Computed values

Within hybrid DFT (HSE06), the N-Mg pair (N_O–Mg_Al) in θ-Al2O3 in C2/m (remark: Mg_Al–N_O(+3) has rearranged away from the named sites; the host may rearrange around Mg_Al–N_O(+3); shallow levels aren't counted) is found to have a maximum stable defect charge q of 3 e.
Within hybrid DFT (HSE06), C on N's site next to a vacancy of N in Si2N2O in Cmc21 (remark: C_N–v_N can rearrange into a lower defect; shallow levels aren't counted) is found to have a maximum stable defect charge q of 3 e and a minimum stable charge of -2 e.
A La substitutional on Hf (La_Hf) in zircon-type HfSiO4 was studied in hybrid DFT (HSE06) (remark: shallow levels aren't counted), where its maximum stable defect charge q equals 1 e and its minimum stable charge equals -1 e.
The Ge-Fe pair (Ge_Ga–Fe_Ga) in beta-Ga2O3 in C2/m was studied in hybrid DFT (HSE06) (remark: shallow levels aren't counted), where its maximum stable defect charge q equals 2 e and its minimum stable charge equals 0 e.
Mg on Hf's site next to Si on Hf's site in monoclinic HfO2 in P21/c was studied in hybrid DFT (HSE06) (remark: the host may rearrange around Mg_Hf–Si_Hf(+1); a lower state of Mg_Hf–Si_Hf(+1) may be missing; shallow levels aren't counted), where its maximum stable defect charge q equals 1 e.
The In-Ag pair (In_Zn–Ag_Zn) in wurtzite ZnO was studied in hybrid DFT (HSE06) (remark: shallow levels aren't counted), where its maximum stable defect charge q equals 1 e and its minimum stable charge equals 0 e.
Within hybrid DFT (HSE06), the vacancy-Hf pair (v_N–Hf_Al) in 2H-AlN (remark: shallow levels aren't counted) is found to have a maximum stable defect charge q of 3 e and a minimum stable charge of -2 e.
The Sn-Ca pair (Sn_Ga–Ca_Ga) in wurtzite GaN in P63mc was studied in hybrid DFT (HSE06) (remark: shallow levels aren't counted), where its maximum stable defect charge q equals 1 e and its minimum stable charge equals 0 e.